Computed values

Bi2Te3-type In2Te3 (space group R-3m) | r2SCAN+rVV10 | plasma frequency along the a axis 2.07 eV | unscreened plasma frequency along b 2.07 eV | plasma energy along the c direction 2.95 eV | ωp (maximum over directions) 2.95 eV